Compound, Space group, Functional, Remark, Result
amorphous 73SiO2-27CaO (mol%), -, r2SCAN+rVV10, a learned potential made the glass, Cahill minimum lattice thermal conductivity at 300 K 1.0 W/(m·K); high-T Cahill-Watson-Pohl minimum thermal conductivity 1.2 W/(m·K); longitudinal speed of sound 5.80 km/s; shear wave speed 3.28 km/s
Zn6Ga2Al, "P-1, No. 2", r²SCAN, -, CIELAB lightness L* 93; a* value 0.00; color parameter b* -1; C*ab 1